DFT results

We ran OFR2 on TiRhSi (P63/mmc) and found that its volume of the conventional unit cell (Z = 2) is 83.00 Å³ and its volume per atom is 13.83 Å³. When CaC4N6 (Pnnm, no. 58) is calculated with r2SCAN+rVV10, the volume of the conventional unit cell is 377.1 Å³, the number of formula units Z is 2 and the volume per atom is 17.14 Å³. When VW2C2 (Immm, no. 71) is calculated with SevenNet-l3i5 (machine-learned potential), the volume of the conventional unit cell is 112.8 Å³ and the number of atoms in the cell is 10. When Sr3Hf2PbO9 (P-3m1) is calculated with DFT-LDA, the volume of the conventional unit cell is 207.0 Å³ and the number of atoms in the cell is 15. We ran DFT (r2SCAN) on SrZr2N2S2 (Immm, no. 71) and found that its volume of the conventional unit cell is 268.7 Å³ and its number of formula units Z is 2. We ran DFT (PBEsol) on molybdenum diphosphide (MoP2) (Cmc2_1, no. 36) and found that its volume of the conventional unit cell is 172.8 Å³ and its number of atoms in the cell is 12. When Ga2S2Se (I4_1md, no. 109) is calculated with DFT (r2SCAN), the volume of the conventional unit cell (Z = 4) is 499.3 Å³ and the volume per atom is 24.96 Å³. We ran r2SCAN+U on CoTiTaO6 (P4_2nm, no. 102) and found that its volume of the conventional unit cell (18 atoms) is 185.9 Å³. When Pb2NI (R-3m, no. 166) is calculated with LAK, the volume of the conventional unit cell (hexagonal axes) is 331.4 Å³ and the number of formula units Z is 3. When Na3AuH4O4 (Cm, no. 8) is calculated with DFT (PBEsol), the volume of the conventional unit cell is 244.5 Å³, the number of atoms in the cell is 24 and the volume per atom is 10.19 Å³. When Cu2CdSiTe2Se2 (Fmm2, no. 42) is calculated with r2SCAN+rVV10, the volume of the conventional unit cell (Z = 4) is 792.0 Å³ and the volume per atom is 24.75 Å³. When Cs4NBr (P-43m, no. 215) is calculated with DFT (PBEsol), the volume of the conventional unit cell is 396.8 Å³ and the number of formula units Z is 1. When AlMo (R-3m, no. 166) is calculated with PBEsol+SOC, the volume of the conventional unit cell (hexagonal axes, 6 atoms) is 91.53 Å³ and the volume per atom is 15.26 Å³. We ran DFT (r2SCAN) on AgSiBO4 (I-4, no. 82) and found that its volume of the conventional unit cell (Z = 2) is 156.9 Å³. When MgHgZn2Te4 (I-4, no. 82) is calculated with DFT (PBEsol), the volume of the conventional unit cell is 491.8 Å³ and the number of atoms in the cell is 16. We ran MACE-MPA-0 (machine-learned potential) on LiCrS2 (C2/m, no. 12) and found that its volume of the conventional unit cell (8 atoms) is 128.1 Å³.